Q: What does r2SCAN give for EuAg3P2S8 (C2/c)?
A: The unit cell volume is 1273 Å³, the number of formula units Z is 4 and the volume per atom is 22.74 Å³.

Task: estimate the LDA result for RbCs5P2 (P3m1).
Answer: cell volume V 318.1 Å³ and number of formula units Z 1

Task: estimate the r2SCAN result for CuPt-ordered In2PAs.
Answer: unit cell volume (hexagonal axes) 325.1 Å³ and number of formula units Z 3

Q: What does PET-OMAD-S+D3(BJ) (machine-learned potential) give for Pt2NaS3 (R-3m)?
A: The cell volume (hexagonal axes, 36 atoms) is 674.7 Å³.

Q: What does MS1 give for TaC2 (P6/mmm)?
A: The cell volume V (3 atoms) is 27.48 Å³ and the volume per atom is 9.161 Å³.

Task: estimate the r2SCAN result for K2BaNb2O7 (I4/mmm).
Answer: cell volume (24 atoms) 354.2 Å³ and volume per atom 14.76 Å³

Q: What does r²SCAN+rVV10 give for RuAlBiTe5 (Pmn2_1)?
A: The cell volume V (Z = 2) is 497.3 Å³ and the volume per atom is 31.08 Å³.

Q: What does r2SCAN give for ZrNi3S4 (Pm-3n)?
A: The cell volume (16 atoms) is 245.1 Å³.

Task: estimate the HSE06+D3(BJ) result for Sn2Ta2S7Se (P3m1).
Answer: unit cell volume 241.8 Å³ and number of formula units Z 1

Task: estimate the rSCAN result for InCd3 (Pm-3m).
Answer: volume of the unit cell (Z = 1) 90.99 Å³

Task: estimate the mBEEF result for V3Ta2Ge (R-3m).
Answer: unit cell volume (hexagonal axes) 263.9 Å³, number of formula units Z 3 and volume per atom 14.66 Å³

Task: estimate the vdW-DF-cx result for body-centered cubic Nb.
Answer: cell volume (2 atoms) 35.22 Å³ and volume per atom 17.61 Å³

Q: What does PBEsol give for SnPb3MgTe5 (R3m)?
A: The unit-cell volume (hexagonal axes, Z = 3) is 943.5 Å³.

Q: What does AM05 give for Sr2Si3Ge (Pmm2)?
A: The volume of the unit cell is 139.4 Å³ and the number of atoms in the cell is 6.

Task: estimate the PET-OMat-S (machine-learned potential) result for InAlN2 (R3m).
Answer: cell volume V (hexagonal axes) 318.5 Å³ and number of formula units Z 6

Q: What does BEEF-vdW give for GaAg4 (I-42m)?
A: The unit cell volume is 200.6 Å³ and the number of atoms in the cell is 10.

Q: What does r²SCAN+U give for lithium niobate-type TiMgO3?
A: The cell volume (hexagonal axes) is 306.0 Å³ and the number of atoms in the cell is 30.

Task: estimate the PET-OMAD-S (machine-learned potential) result for InScN2 (P3m1).
Answer: cell volume V 59.07 Å³ and number of formula units Z 1

Task: estimate the r2SCAN result for SrCsH3 (Pm-3m).
Answer: unit cell volume (5 atoms) 115.2 Å³ and volume per atom 23.03 Å³

Task: estimate the PET-OMat-S (machine-learned potential) result for CoMn2V3 (P4/mmm).
Answer: unit cell volume 71.50 Å³ and number of formula units Z 1

Task: estimate the r2SCAN result for Fe4CaO6 (Cmcm).
Answer: conventional cell volume (Z = 4) 458.5 Å³ and volume per atom 10.42 Å³

Q: What does r2SCAN give for AlCl3 (C2/m)?
A: The cell volume is 373.9 Å³ and the number of formula units Z is 4.

Task: estimate the r2SCAN result for AgSm3C (Pm-3m).
Answer: conventional cell volume 126.2 Å³ and number of atoms in the cell 5

Q: What does PET-OMat-S (machine-learned potential) give for Cs2ThI4Br2 (C2/m)?
A: The conventional cell volume (18 atoms) is 895.8 Å³.